Calculated properties

With DFT (r2SCAN), we obtain for ScHfIrPd (F-43m) an energy above the convex hull of 29 meV per atom, an atomisation energy per atom of 6.36 eV per atom, a DOS at the Fermi level of 0.56 per eV per atom, a bare Sommerfeld coefficient of 5.32 mJ/(mol K²), a ρ of 12.42 g/cc and a SOC-corrected formation energy of -0.951 eV per atom.

Calculations on YCr2Fe10 (Immm) with DFT (r2SCAN) yield an energy above the convex hull of 104 meV per atom, an atomisation energy per atom of 4.34 eV per atom, a DOS at the Fermi level of 0.51 per eV per atom, a bare Sommerfeld coefficient of 15.6 mJ/(mol K²) and a ρ of 7.21 g/cc.

With DFT (r2SCAN), we obtain for Remeika phase Ce₃Ru₄Sn₁₃ an energy above the convex hull of 0.0 meV per atom, an atomisation energy per atom of 4.40 eV per atom, a DOS at the Fermi level of 0.48 per eV per atom, a bare Sommerfeld coefficient of 22.6 mJ/(mol K²), a ρ of 8.43 g/cc and a SOC-corrected formation energy of -0.426 eV per atom.

Calculations on Sc₂AgSn (#225) with DFT (r2SCAN) yield an energy above the convex hull of 73 meV per atom, an atomisation energy per atom of 4.05 eV per atom, a DOS at the Fermi level of 0.49 per eV per atom, a bare Sommerfeld coefficient of 4.64 mJ/(mol K²), a ρ of 6.21 g/cc and a SOC-corrected formation energy of -0.506 eV per atom.

With DFT (r2SCAN), we obtain for Ti₈Ru₃Pd (#123) an energy above the convex hull of 14 meV per atom, an atomisation energy per atom of 5.57 eV per atom, a DOS at the Fermi level of 0.87 per eV per atom, a bare Sommerfeld coefficient of 24.7 mJ/(mol K²) and a ρ of 7.15 g/cc.

With DFT (r2SCAN), we obtain for Ti₁₂NiAl₃ (#123) an energy above the convex hull of 61 meV per atom, an atomisation energy per atom of 4.69 eV per atom, a DOS at the Fermi level of 1.02 per eV per atom, a bare Sommerfeld coefficient of 38.6 mJ/(mol K²) and a ρ of 4.56 g/cc.

Calculations on CaRuB (#129) with r2SCAN+rVV10 yield an energy above the convex hull of 0.0 meV per atom, an atomisation energy per atom of 5.39 eV per atom, a DOS at the Fermi level of 0.55 per eV per atom, a bare Sommerfeld coefficient of 3.87 mJ/(mol K²) and a ρ of 4.00 g/cc.

With DFT (r2SCAN), we obtain for Fe₃RhO (#221) an energy above the convex hull of 392 meV per atom, an atomisation energy per atom of 4.76 eV per atom, a DOS at the Fermi level of 0.82 per eV per atom, a bare Sommerfeld coefficient of 9.65 mJ/(mol K²) and a ρ of 8.14 g/cc.